Task: estimate the rev-vdW-DF2 result for N (space group P-1) (at 1 GPa).
Answer: longest N–X distance (X = first-shell neighbor) 1.108 angstrom and relative volume change -15.75 %